Computed values

r2SCAN+rVV10 gives RaAl2Se4 (I422) a NN Al–Se separation of 2.40 Å and a NN Ra–Se separation of 3.46 Å.
r2SCAN+U+rVV10 gives Tl3Mn2Cl7 (I4/mmm) a valence-band separation E_v1 − E_v2 within the VBM spin channel of 0.00 eV.
r²SCAN gives rhombohedral Cu₂Ni₇Ca₃ (R3̄m) a n(Ni 3d) per atom summed over filled states of 9.0, a DOS-weighted average of E − E_F over occupied Ni 3d states of -1.67 eV, a n(Cu 3d) per atom summed over filled states of 9.8 and a DOS-weighted average of E − E_F over occupied Cu 3d states of -3.12 eV.
r2SCAN shifted to the HSE06 gap predicts that monoclinic CaVO₅As (P2₁) has a refractive index n (λ → ∞) of 2.16, a clamped-ion dielectric permittivity ε(∞) of 4.68, a real part of the complex refractive index at 589 nm of 2.89, a long-wavelength birefringence of 0.907, a birefringence at 589 nm of 2.403 and an optical absorption edge at 1 μm⁻¹ (direct transitions only) of 2.33 eV.
r2SCAN with HSE06 band edges gives Bi vacancy in BiB2O4F (P32) (remark: further charges may be stable) an unpaired-spin count for q = +2 of 1, an unpaired-spin count for q = +1 of 0.00, an unpaired-spin count for q = 0 of 1, an unpaired-spin count for q = -2 of 1 and an unpaired-spin count for q = -3 of 0.00.
r²SCAN predicts that tetragonal Ga₄Ag₈Ca (I4/mmm) has a width of the photon-energy range with hyperbolic dispersion of 0.00 eV and an average interband dielectric loss factor ε″ over the 800–2500 nm band of 49.
r2SCAN+rVV10 with HSE06 band edges predicts that I-42d AgInS2(110) on I-42d AgInSe2(110), fit 2 (remark: not checked against measurements) has a VBO (AgInS₂ relative to AgInSe₂) of -0.37 eV and a CBO (AgInS₂ relative to AgInSe₂) of 0.20 eV.
r²SCAN predicts that cubic Cr₄AlS₈ (F4̄3m) (600 K) has a 3rd-order/2nd-order force ratio in percent for thermal displacements with classical statistics of 25, a percent of heat-carrying phonon scattering due to four-phonon processes of 18 and a Wigner coherence term as a percentage of total κ_L of 8.